Computed values

According to r2SCAN meta-GGA, La4Rh3Si in Pmm2 (remark: metallic, and in good metals electrons carry most of the heat) has a K/μ of 5.52, a longitudinal acoustic velocity of 3.42 km s⁻¹, a transverse acoustic velocity of 1.31 km s⁻¹, a mean acoustic wave velocity of 1.48 km s⁻¹, a Debye characteristic temperature of 152 K and a theoretical minimum κ_L of 0.40 W m-1 K-1.
According to r2SCAN with HSE06 band edges, a C dopant on an O site in Föppl-structure lithium peroxide (remark: further charges may be stable) has a ZPL energy for electron capture by the +1 charge state of 3.31 eV, a reorganisation energy λ for electron capture by a centre of charge +1 of 1.72 eV, an average phonon energy ⟨ħω⟩ for electron trapping at a defect of charge +1 of 108 meV, a Huang–Rhys factor (lower bound) for electron capture in the +1 charge state of 15.9, a classical barrier height E_b for radiationless electron capture at defect charge +1 of 0.37 eV and a photoluminescence peak energy for radiative recombination of a conduction-band electron with the defect in charge state +1 of 1.59 eV.
At the r2SCAN+rVV10 level, CdBi2 in C2/m shows a Fermi-level DOS including spin-orbit effects of 0.61 per eV per atom.
According to r2SCAN meta-GGA, LuBiO2 in R-3m has a Lu-projected ⟨ω_ph⟩ of 128 1/cm, a Bi-projected ⟨ω_ph⟩ of 74 1/cm and an O-projected ⟨ω_ph⟩ of 378 1/cm.
According to GGA-PBEsol, Ge substituting for In in MnAgIn2Te4 in I-42m (1 in 8) has a length of lattice vector a of 6.480 Å, a cell length c of 12.52 Å, a ⟨d_NN⟩ (dopant site, 4-fold coordination) of 2.851 Å and a ΔV_atom/V_atom of -0.177 %.
At the r2SCAN + SOC level, holes in ScNbSi2O8 in I-4m2 shows a peak τ-scaled power factor σS²/τ at 300 K of 8.7 ×10¹⁰ W/(m K² s), a peak τ-scaled power factor σS²/τ at 600 K of 27 ×10¹⁰ W/(m K² s) and a peak τ-scaled power factor σS²/τ at 900 K of 45 ×10¹⁰ W/(m K² s).
According to PET-OMAD-S (machine-learned potential), CdHgZn3Te5 in Cm has a bulk modulus of 45 GPa.
According to r2SCAN meta-GGA, Cu2Ge2As3P in C2 (remark: metallic, and in good metals electrons carry most of the heat) has a K/μ of 3.68, a longitudinal acoustic velocity of 4.50 km s⁻¹, a transverse acoustic velocity of 2.01 km s⁻¹, a mean acoustic wave velocity of 2.27 km s⁻¹, a Debye characteristic temperature of 247 K and a theoretical minimum κ_L of 0.63 W m-1 K-1.
According to r2SCAN meta-GGA, HgZn6S7 in R3m has a formation energy of -0.85 eV per atom.
According to r2SCAN+rVV10 with HSE06 band edges, a Nd dopant on a Zr site in 1T-zirconium disulfide (remark: 4f levels left out) has a transition level ε(+3/-1) measured from the VBM of 0.26 eV and a transition level ε(+3/-1) measured down from the CBM of 1.42 eV.
According to MACE-MPA-0 (machine-learned potential), NiPt in P2/m (+1% uniaxial strain along [001]) has a strain energy E_s of 0.859 meV atom⁻¹ and a uniaxial tensile stress (negative in compression) of 2.028 GPa.
According to r2SCAN meta-GGA, ordered PtSe0.25S0.75 in P-4m2 has a net magnetization of 0.00 μB per atom.
At the r2SCAN+rVV10 level, Rb2MgNp2Se6 in C2/m shows a magnitude of the Mg quadrupole coupling constant of 0.855 MHz and a highest Mg NQR frequency of 0.252 MHz.
According to r2SCAN meta-GGA, SrAg2GeS4 in I222 (remark: signs depend on the cell's orientation) has a lattice contribution to the linear electro-optic coefficient r52 of -2.85 pm/V, a lattice contribution to the linear electro-optic coefficient r41 of -1.83 pm/V and a lattice contribution to the linear electro-optic coefficient r63 of -1.33 pm/V.
According to r2SCAN+U, MnNpF6 in Fm-3m has a distance between the nearest manganese and fluorine atoms of 2.10 Å and a distance between the nearest neptunium and fluorine atoms of 2.18 Å.
At the MVS level, LaBi4AgS8 in R3m shows a calculated band gap of 1.93 eV.